We ran r2SCAN on VMo2 (space group C2/m) and found that its avg. Bader vol. (V) is 10.9 Å^3 and its avg. Bader vol. (Mo) is 16.7 Å^3.
We ran PET-OMat-S (machine-learned potential) on a neutral Pt vacancy (site 3 of 3) in Sr2Pt4PdGa3 (space group P-4m2) (30-atom cell, from the pure elements) and found that its formation energy E_f is 0.88 eV.
We ran r2SCAN on PtCu₂Sn₈ (space group C2/m) and found that its electric field gradient Vzz at Cu is 1.46 ×10²¹ V/m², its abs(CQ) for Cu is 7.74 MHz and its highest-frequency Cu NQR line is 3.90 MHz.
We ran r2SCAN on SrPd₂Al (space group Pmmn) and found that its incompressibility is 60 GPa.
We ran r²SCAN with spin–orbit coupling on positive charge carriers (holes) in ZnSiO₃ (space group Ibam) (remark: The holes are so heavy that they may hop rather than move in bands, which the calculation assumes) and found that its thermoelectric power at 300 K and a carrier density of 1e+18 cm⁻³ is 785 μV K⁻¹, its thermoelectric power at 300 K and a carrier density of 1e+19 cm⁻³ is 587 μV K⁻¹, its thermoelectric power at 300 K and a carrier density of 1e+20 cm⁻³ is 389 μV K⁻¹ and its thermoelectric power at 300 K and a carrier density of 1e+21 cm⁻³ is 196 μV K⁻¹.
When Li2MnUCl8 (space group P2/m) is calculated with r²SCAN+U+rVV10, the Mn-site μ_spin magnitude (incl. SOC) is 4.44 Bohr magnetons and the U-site μ_spin magnitude (incl. SOC) is 1.75 Bohr magnetons.
We ran HSE06 on SrBe₂N₂ (space group I4/mcm) and found that its electronic dielectric constant is 4.49, its optical index n is 2.12, its birefringence is 0.015, its normal-incidence reflectance below the band gap is 0.129 and its high-frequency polarizability α∞ is 7.60 Å³ per formula unit.
When a neutral missing oxygen atom (VO) in Ba₈ScHf₃Ta₄O₂₄ (space group P4/mmm) (in the oxygen-rich limit) is calculated with r2SCAN, the formation energy E_f is 6.82 eV.
We ran EAM (force field) on Ti₂Ag₃ (space group C2/m) (remark: without LO-TO splitting) and found that its highest-frequency Γ mode without LO–TO splitting is 241 cm-1.
When Nd3N2Cl (space group P63/mmc) is calculated with vdW-DF3-opt2 (remark: 4f moments left out), the net spin moment is 0.00 μ_B/atom.
We ran r²SCAN with spin–orbit coupling on PtSe₄ (space group P2₁/c) (remark: The undoped crystal's own electrons and holes change the coefficient by 10 μV/K or more up to 10²¹ per cm³ at 300 K, up to 10²¹ at 600 K and up to 10²¹ at 900 K, and the second set's often at heavier doping and lower temperature too. Those values, of which some even have their sign reversed, hang on the overlap, and on giving electrons and holes the same relaxation time. r2SCAN can close a real gap. HSE06 gives these bands no gap) and found that its S (undoped, highest-σ direction, 300 K) is -10 μV K⁻¹, its S (undoped, highest-σ direction, 600 K) is -12 μV K⁻¹, its S (undoped, highest-σ direction, 900 K) is -11 μV K⁻¹, its 300 K undoped thermopower along the axis of second-highest σ is 0 μV K⁻¹, its 600 K undoped thermopower along the axis of second-highest σ is 5 μV K⁻¹ and its 900 K undoped thermopower along the axis of second-highest σ is 19 μV K⁻¹.
When Zr₂CoAu₃ (space group P4mm) is calculated with PBEsol+DMFT, the long-time d-shell moment in the paramagnet (maximum over sites) is 0.659 Bohr magnetons, the largest instantaneous d-shell magnetic moment is 1.510 Bohr magnetons and the quasiparticle mass enhancement factor m*/mb is 2.031.
We ran HSE06 on Mg₃VRh₄(110) surface (space group P4/mmm) (10.8 Å slab) and found that its DOS near EF (about ±0.2 eV) is 0.342 states/eV per atom, its degree of spin polarisation around EF is -5.79 % and its maximum spin magnetic moment on a single atom is 2.048 Bohr magnetons.
We ran r2SCAN on KGa(SeO₃)₂ (space group Pnma) and found that its specific heat cv at 298 K is 0.527 J/(g K).
When MnAsSe (space group P2₁/c) is calculated with HSE06, the calculated band gap in one spin channel is 1.69 eV.
When Ta₂WN₃ (space group Cm) is calculated with BEEF-vdW, the formation enthalpy is -0.72 eV/atom.